Computed values

r²SCAN predicts that Y₃Co₈ (Im3̄m) has a net magnetic moment of 11.86 μB/formula unit.
r²SCAN predicts that Ca₃O(CN₂)₂ (P3̄m1) has a magnetic moment of 0.00 μB per formula unit.
PBE+U predicts that CaNiBO₄ (Ccc2) has a total magnetic moment of 0.00 μB per formula unit.
r²SCAN predicts that Rb₂ZnHfO₄ (I4̄) has a net magnetic moment per f.u. of 0.00 μ_B.
mTASK predicts that InV₄Cu₃O₁₂ (Im3̄) (remark: another spin order may be lower) has a total magnetic moment of 2.0 μB/formula unit.
r²SCAN predicts that ScTi2Ir2 (Cmcm) has a total spin moment per formula unit of 0.43 μB.
PBE+U predicts that K₂Mn(SO₄)₂·2H₂O (P1̄) (remark: in its own antiferromagnetic order) has a net moment per formula unit of 0.00 μB.
r²SCAN gives Sr2FeP2O8 (C2/m) a net moment per formula unit of 0.00 μB.
HSE03 predicts that Sc₂MnGeTe₅ (P3m1) (remark: another spin order may be lower) has a total spin moment of 5.00 μB/formula unit.
r²SCAN gives Rb2Hg3Se2S2 (Pbcn) a net moment of 0.00 μB/formula unit.
r²SCAN predicts that Zn₃MnS₄ (I4̄2m) has a net magnetic moment of 0.00 μB per formula unit.
BEEF-vdW predicts that FeCo₄Pd₃ (Pm) (remark: another spin order may be lower) has a magnetic moment per formula unit of 10.94 μB.
r²SCAN predicts that CuNi₄S₈ (F4̄3m) (remark: the magnetic order is undecided) has a total magnetic moment per formula unit of 0.57 μB.
r²SCAN predicts that Th₂CoIrSi₂ (Cm) has a magnetic moment of 0.00 μB per formula unit.
r²SCAN predicts that V₆CrFe₅ (Immm) has a magnetic moment of 3.47 μB/formula unit.
r2SCANh predicts that LBO (LiB3O5) (Pna21) has a net magnetic moment of 0.00 μB/formula unit.